[DFT-r2SCAN] MoRe3Os4 (P-6m2): magnetic moment per atom = 0.00 μ_B/atom